First-principles data

Task: estimate the DFT-r2SCAN result for Ba3SnO4 (space group Pmn21) (remark: has imaginary modes).
Answer: electronic permittivity 4.57, refractive index 2.14, birefringence 0.136, reflectance below the gap 0.132, electronic polarisability 21.0 Å³ per formula unit and highest polar longitudinal frequency 558 cm-1